Computed values

At the DFT-r2SCAN level, monoclinic Li<sub>3</sub>AgPu<sub>2</sub>Se<sub>6</sub> (C2/m, No. 12) shows a largest sphere-integrated spin magnetic moment of 4.27 Bohr magnetons.
At the DFT-r2SCAN level, monoclinic KHoBeF<sub>6</sub> (P2<sub>1</sub>/m, No. 11) shows an rms atomic displacement of potassium per Cartesian direction at 0 K of 0.064 Å, an rms atomic displacement of holmium per Cartesian direction at 0 K of 0.031 Å, an rms atomic displacement of beryllium per Cartesian direction at 0 K of 0.059 Å and an rms atomic displacement of fluorine per Cartesian direction at 0 K of 0.065 Å.
At the DFT-r2SCAN level, monoclinic EuAcAl<sub>3</sub>O<sub>7</sub> (P2<sub>1</sub>, No. 4) shows a mean Bader atomic volume of europium of 19.0 Å^3, a mean Bader atomic volume of aluminum of 3.5 Å^3, a mean Bader atomic volume of actinium of 21.4 Å^3 and a mean Bader atomic volume of oxygen of 16.6 Å^3.
According to DFT-r2SCAN, orthorhombic Y<sub>3</sub>Co<sub>2</sub> (Cmmm, No. 65) has an Y 4d projected DOS at the Fermi level (states/eV per Y atom) of 0.45 and a Co 3d projected DOS at the Fermi level (states/eV per Co atom) of 0.27.
According to r2SCAN with spin–orbit coupling, orthorhombic ZrGeTe<sub>4</sub> (Cmc2<sub>1</sub>, No. 36) (remark: The undoped crystal's own electrons and holes change the coefficient by 10 μV/K or more up to 10¹⁹ per cm³ at 600 K and up to 10¹⁹ at 900 K, and the second set's often at heavier doping and lower temperature too. Those values, of which some even have their sign reversed, hang on the gap, and on giving electrons and holes the same relaxation time. r2SCAN usually makes a gap too narrow. HSE06 gives these bands a gap of 0.62 eV) has a ratio of a-axis electrical conductivity to relaxation time at room temperature without doping of 0.00090 ×10¹⁸ per Ω m s, a ratio of a-axis electrical conductivity to relaxation time at 600 K without doping of 0.12 ×10¹⁸ per Ω m s, a ratio of a-axis electrical conductivity to relaxation time at 900 K without doping of 0.88 ×10¹⁸ per Ω m s, an undoped electrical conductivity over relaxation time along the b axis at room temperature of 0.00054 ×10¹⁸ per Ω m s, an undoped electrical conductivity over relaxation time along the b axis at 600 K of 0.060 ×10¹⁸ per Ω m s and an undoped electrical conductivity over relaxation time along the b axis at 900 K of 0.35 ×10¹⁸ per Ω m s.
At the DFT-HSE06 level, trigonal MnPdIrO<sub>6</sub> (P-31c, No. 163) shows a computed bandgap of 0.0 eV.
At the r2SCAN+rVV10 level, tetragonal CsDyTe<sub>4</sub> (P4/nbm, No. 125) (remark: 4f levels left out) shows an E above hull of 0.0 meV atom⁻¹, a D<sub>calc</sub> of 6.09 g/cc and a SOC-corrected formation energy of -1.119 eV/atom.
At the DFT-r2SCAN level, rhombohedral MgZn<sub>17</sub>In (R3m, No. 160) shows a width of the energy range where the principal components of Re ε differ in sign of 0.00 eV and a ⟨ε<sub>2</sub>^inter⟩ (800–2500 nm) of 93.
According to DFT-HSE06, hexagonal La2O3 (P-3m1) (+1.5% shear strain between [1-100] and [0001]) has a computed bandgap of 5.3 eV. When unstrained La2O3 (P-3m1) is measured, the band gap is 6.0 eV.
According to DFT-r2SCAN, rhombohedral TlTc(SO<sub>4</sub>)<sub>2</sub> (R-3, No. 148) has a N<sub>v</sub> at room temperature of 4.4e+20 cm^-3, a VB1–VB2 splitting in the spin channel of the VBM of 2.73 eV and an absolute VBM↑–VBM↓ separation of 0.78 eV.
According to DFT-r2SCAN, Hf2NbAu (P4/mmm) has a real permittivity ε′ at 633 nm of -2.9 and a dielectric loss factor ε″ at 633 nm wavelength of 19.
According to DFT-r2SCAN, CMn2 (C2/m) (ferromagnetic alignment) has a density of states within about 0.4 eV of the Fermi energy of 0.558 states/eV per atom, a degree of spin polarisation around E<sub>F</sub> of -21.17 % and a largest single-site spin moment (m<sub>max</sub>) of 2.500 Bohr magnetons.
At the DFT-HSE06 level, orthorhombic ZrAtBr<sub>2</sub> (Ama2, No. 40) shows a highest Zr on-site moment magnitude within atom-centered spheres of 0.23 Bohr magnetons.
At the DFT-HSE06 level, Cs4Cu3F10 (C2) shows a highest Cu on-site moment magnitude within atom-centered spheres of 0.81 Bohr magnetons.
According to r2SCAN with HSE06 band edges, Cl<sub>O</sub> in beta-Li<sub>3</sub>TaO<sub>4</sub> (8f site at (0.06, 0.14, 0.62), most favorable growth conditions for the defect) (remark: further charges may be stable) has a defect formation energy at the valence band maximum (q = +1) of -2.31 eV, a defect formation energy at the valence band maximum (q = 0) of 2.18 eV and a defect formation energy at the valence band maximum (q = -1) of 7.55 eV.
According to DFT-r2SCAN, a dilute Ir solute in Sc5Ge3 (P63/mcm) (remark: it replaces Ge; with a chemical potential of -2.45 eV for the replaced atom) has an E<sub>sol</sub> relative to the pure solute element of -2.00 eV.